DFT results

* Rb2PdSe16 (#117): r²SCAN+rVV10 me* 0.71 m₀
* Pb3O4 (#55), biaxially strained by -0.5% in the (001) plane: r²SCAN+rVV10 me* 0.54 m₀
* ZrSe2S (#11): r²SCAN+rVV10 me* 0.55 m₀
* C12H11IN2O (#2): r²SCAN+rVV10 me* 8.00 m₀
* anti-Ruddlesden–Popper Ba4As2O: r²SCAN+rVV10 me* 0.29 m₀
* MgCdO2 (#122): GGA-PBEsol me* 0.23 m₀
* Li6NBrCl2 (#12): r²SCAN me* 0.45 m₀
* Lu4S4TeSe (#12): WC me* 0.35 m₀
* Y4GaAlN6 (C2/m), on the lattice of Y4GaScN6: mBEEF me* 0.38 m₀
* CsScSiS4 (#11): r²SCAN+rVV10 me* 1.60 m₀
* Tl2TcBrCl6 (#1): r²SCAN+rVV10 me* 3.50 m₀
* Ca2PbF8 (#12): r²SCAN me* 1.00 m₀
* Mg30NiTiO32 (#123): r²SCAN+U me* 15.00 m₀
* Ga2Al2B3P7 (#160): r²SCAN me* 0.42 m₀
* Li6Y(BO3)3 (#14): r²SCAN me* 0.71 m₀
* InGa2BAs4 (#25): r²SCAN+SOC (remark: doubtful) me* 0.06 m₀